Computed values

Crystal & Symmetry & Functional & Result \\
\hline
PdAu intermetallic & Imm2, orthorhombic & GGA-PBE & unit cell volume (16 atoms) 265.1 Å³ \\
Sc4HfCd5 & P4/mmm & MACE-MPA-0 (machine-learned potential) & unit cell volume 220.7 Å³; number of atoms in the cell 10; volume per atom 22.07 Å³ \\
cesium cobalt phosphide (CsCoP) & P4/nmm, tetragonal & r2SCAN+rVV10 & unit cell volume (6 atoms) 171.2 Å³ \\
K2NaThF8 & Pmmm & r²SCAN & unit cell volume 196.1 Å³; number of atoms in the cell 12; volume per atom 16.34 Å³ \\